With r²SCAN with spin-orbit coupling, by independent particles and with the shift to HSE06's gap, at 589 nm, we obtain for KSbBr₄ (Pnna) (gap: HSE06, wavelength: 589, thickness: 500) a refractive index at 589 nm, if that lies below the direct gap with spin-orbit coupling of 2.22 and a birefringence at 589 nm, if that lies below the direct gap with spin-orbit coupling of 0.113.